compound, symmetry, system, method, result
orthorhombic CoNaCl3, "Cmc21, #36", -, DFT-PBEsol, highest spin magnetic moment among all atomic sites 2.386 μB
MnBiO4, I41/amd, spins up-down-up-down, DFT (LDA), highest spin magnetic moment among all atomic sites 1.513 μB; energy difference ΔE with respect to the FM-initialised solution 7.045 meV per Mn atom